Simulation summary

Calculations on CrNi₃KO₈ in Cm with r2SCAN yield an enthalpy of formation of -1.41 eV per atom.
Calculations on Pt₂La in P6/mmm with r2SCAN yield an enthalpy of formation of -1.09 eV per atom.
With PBEsol, we obtain for MoTi₂CN₂ in P3m1 an enthalpy of formation of -1.20 eV per atom.
When CuH (P63mc) is measured, the formation enthalpy is 0.111 eV/atom (298 K). Calculations on CuH in Fm-3m with r2SCAN+rVV10 yield an enthalpy of formation of 0.24 eV per atom.